Computed values

## Zr₅Ge₃/InP(110) Schottky contact
r2SCAN results
interface energy per unit area: -0.18 J/m2

## WGe2 on H-terminated diamond(001)
r2SCAN results
interface energy per unit area: 1.36 J/m2

## YGa₂/GaSb(001) Schottky contact
r2SCAN results
interface energy per unit area: 0.38 J/m2

## HfC/ZnO(0001) Schottky contact
r2SCAN results
interface energy per unit area: -4.11 J/m2

## ScNi₂/AlGaN₂(0001̄) Schottky contact
r2SCAN results
interface energy per unit area: 0.83 J/m2

## PtGe/Si(001) Schottky contact
r2SCAN results
interface energy per unit area: 0.32 J/m2

## Lu₃Si₅/CdTe(001) Schottky contact
r2SCAN results
interface energy per unit area: -0.31 J/m2